Simulation summary

Compound & Space group & System & Method & Remark & Average κ_L at 300 K (HSE06, BTE) [W m⁻¹ K⁻¹] & Lattice thermal conductivity along the least conductive direction at 300 K (BTE, HSE06) [W m⁻¹ K⁻¹] & Highest-to-lowest directional ratio of lattice thermal conductivity κ_l at 300 K obtained by solving the BTE with HSE06 \\
\hline
ordered SiTe0.875Se0.125 & R3m & temperature: 300 & Boltzmann equation in the hybrid HSE06 & k-mesh untested & 3.78 & 2.52 & 1.75 \\